Calculated properties

Al5CoPt4 (No. 123), with the lattice vectors of Rh4CoAl5 / r²SCAN / mean nearest-neighbour distance 2.540 Å / d_avg (Pt site to first-shell neighbours) 2.680 Å